[r²SCAN+rVV10] Cd5OS4 (space group I-4, #82), neutral cadmium vacancy, Cd-rich regime: formation enthalpy = 4.06 eV
[r²SCAN+rVV10] Al2Ni2PtRu (space group P4mm, #99), neutral ruthenium vacancy, 24-atom supercell, elemental reference states: formation enthalpy = 1.07 eV
[PBEsol+D3(BJ)] Al2SnTe (space group I-42d, #122), neutral tin vacancy, 32-atom supercell, elemental reference states (remark: doubtful: it includes the strain energy of another functional's geometry): formation enthalpy = 2.66 eV
[PBEsol] AgHfZn (space group P-62m, #189), neutral silver vacancy (next to 2 Ag, 6 Hf and 3 Zn), 27-atom supercell, elemental reference states: formation enthalpy = 1.58 eV
[r2SCAN] Ru2PtAl3 (space group Cmmm), neutral Al vacancy (14-fold site), 24-atom cell, from the pure elements: formation enthalpy = 4.65 eV
[r2SCAN] NTa3Zn2 (space group P4132, #213), neutral nitrogen vacancy, N-rich regime: formation enthalpy = 3.97 eV
[r²SCAN+D3(BJ)-ATM] AgBaBiS3 (space group P21/m, #11), neutral barium-on-bismuth antisite defect, 24-atom supercell, elemental reference states: formation enthalpy = -2.76 eV
[MACE-MPA-0 (machine-learned potential)] ordered In0.75Al0.25N (space group Pmn21, #31), neutral nitrogen vacancy (site 1 of 4), 32-atom supercell, elemental reference states: formation enthalpy = 0.95 eV